Calculated properties

(001) NbPtSi surface (Pnma, No. 62), Nb termination above Si by r2SCAN → mean in-plane tensile surface stress 3.9 N/m
Ba4HfAs4 (P42/nmc), (210) surface, ending in Ba (out of BaAs) over As (out of BaAs), Ba (out of BaAs), As (out of BaAs), Ba (out of BaAs), Hf, As (out of BaAs) and BaAs by r2SCAN+rVV10 → mean in-plane tensile surface stress 0.4 N/m
(100) Eu2PdH4 surface (Pnma, No. 62), half a layer of Eu2H2 termination above Eu, 3 H, Pd, Pd, 3 H, Eu and Eu2H2 by r2SCAN (remark: The ionisation energy lies outside the usual range, so it may be wrong) → mean in-plane tensile surface stress 1.0 N/m
(100) PbTi3O7 surface (P21/m, No. 11), half a layer of Pb termination above O by r2SCAN → mean in-plane tensile surface stress 1.4 N/m
HoPdIn (P-62m), (10-10) surface, ending in half a plane of HoPdIn over In by r2SCAN → mean in-plane tensile surface stress 0.9 N/m
(10-12) NiAs-type MnAs surface, As termination above 2 Mn by r2SCAN → mean in-plane tensile surface stress 1.6 N/m
(11-2) Y2Al3Si2 surface (C2/m, No. 12), Si termination above Y2Al3 by r2SCAN → mean in-plane tensile surface stress 0.8 N/m
(001) Ca2FeGaO5 surface (Pnma, No. 62), 2 O termination above O by r2SCAN+U → mean in-plane tensile surface stress -0.2 N/m